First-principles data

- RbYS2 in R-3m, No. 166, -3% biaxial strain in the (0001) plane: GGA-PBE theoretical smallest direct gap 2.679 eV